Simulation summary

HgPb5S6 (C2/m), (001) biaxial strain, ε = -0.8%
functional: HSE06
unit-cell parameter a: 7.204 angstrom
unit cell dimension b: 12.30 angstrom
c-axis lattice parameter: 7.351 angstrom
crystal density: 7.739 g/cm³
⟨dNN⟩: 2.818 angstrom
shortest Pb–X distance (X in the first shell): 2.835 angstrom

AsB2P (I-42d), [110] axis strained uniaxially by -3%
functional: r²SCAN
unit-cell parameter a: 4.591 angstrom
c-axis lattice parameter: 9.365 angstrom
crystal density: 4.293 g/cm³
⟨dNN⟩: 1.966 angstrom
shortest B–X distance (X in the first shell): 1.942 angstrom
maximum distance from B to its first-shell neighbors: 2.065 angstrom

ordered Ga0.875Al0.125N (Cm), under an applied pressure of 2 GPa
functional: r²SCAN
unit-cell parameter a: 21.33 angstrom
unit cell dimension b: 3.168 angstrom
c-axis lattice parameter: 5.486 angstrom
crystal density: 5.815 g/cm³
⟨dNN⟩: 1.926 angstrom
shortest Al–X distance (X in the first shell): 1.890 angstrom

Nb2V9 (C2/m)
functional: r²SCAN
unit-cell parameter a: 14.35 angstrom
unit cell dimension b: 4.273 angstrom
c-axis lattice parameter: 5.089 angstrom
crystal density: 6.856 g/cm³
⟨dNN⟩: 2.588 angstrom
conventional unit cell angle β: 90.23 °

Sn2Si7C (R3m), B substituting for C, 1 in 4
functional: r²SCAN
unit-cell parameter a: 3.860 angstrom
c-axis lattice parameter: 48.07 angstrom
mean distance between the dopant and the closest atom: 1.989 angstrom
change in cell volume per atom: 0.304 %

AlGaP2O8 (C2)
functional: HSE06
unit-cell parameter a: 7.188 angstrom
unit cell dimension b: 7.174 angstrom
c-axis lattice parameter: 7.078 angstrom
crystal density: 2.608 g/cm³
⟨dNN⟩: 1.567 angstrom
conventional unit cell angle β: 90.48 °

MgPb3S3Se (R3m), (0001) biaxial strain, ε = +3%
functional: r²SCAN
unit-cell parameter a: 4.228 angstrom
c-axis lattice parameter: 39.97 angstrom
crystal density: 6.612 g/cm³
⟨dNN⟩: 2.920 angstrom
shortest S–X distance (X in the first shell): 2.775 angstrom
maximum distance from S to its first-shell neighbors: 3.018 angstrom

CoGe13Mg14O42 (R3)
functional: r²SCAN
unit-cell parameter a: 13.10 angstrom
c-axis lattice parameter: 13.74 angstrom

Al9Nb2Ti (Fmmm), under an applied pressure of 2.5 GPa
functional: r²SCAN
unit-cell parameter a: 5.385 angstrom
unit cell dimension b: 8.528 angstrom
c-axis lattice parameter: 16.15 angstrom
crystal density: 4.269 g/cm³
⟨dNN⟩: 2.682 angstrom
shortest Ti–X distance (X in the first shell): 2.667 angstrom

ordered Ga0.5Al0.5As0.5Sb0.5 (Pmm2)
functional: r²SCAN
unit-cell parameter a: 4.184 angstrom
unit cell dimension b: 4.189 angstrom
c-axis lattice parameter: 5.918 angstrom
crystal density: 4.696 g/cm³
⟨dNN⟩: 2.530 angstrom
shortest As–X distance (X in the first shell): 2.494 angstrom

NaPbIrH6 (F-43m), Pt substituting for Ir, 1 in 4
functional: r²SCAN
remark: doubtful
unit-cell parameter a: 7.486 angstrom
change in cell volume per atom: 2.212 %

AlMo6Ti (C2/m)
functional: r²SCAN
unit-cell parameter a: 9.891 angstrom
unit cell dimension b: 3.156 angstrom
c-axis lattice parameter: 8.858 angstrom